{"formula": "C₁₇H₁₁IN₆", "sg": "Cc", "xc": "r2SCAN+rVV10", "average Bader volume of C [Å³]": 9.9, "average Bader volume of H [Å³]": 6.4, "average Bader volume of N [Å³]": 17.4, "average Bader volume of I [Å³]": 55.8}
{"formula": "Sc₂In₄O₉", "sg": "P3̄c1", "case": "Hᵢ defect, at the defect's most favorable μ limit", "xc": "r2SCAN with HSE06 band edges", "remark": "further charges may be stable", "E_form (EF at midgap) [eV]": 0.19}